Simulation summary

Formula, Symmetry, Theory, Result
tetragonal SrRuRhP2, I-4m2, r²SCAN-L, volume of the unit cell (Z = 2) 187.0 Å³; volume per atom 18.70 Å³
monoclinic Mn3Sn2O9, Cc, PBE+U, volume of the unit cell 769.4 Å³; number of formula units Z 4